Computed values

According to r2SCAN, Au3Pd2Y in Imm2 has a resistivity–mean free path product along the worst axis of 31.6 ×10⁻¹⁶ Ω m².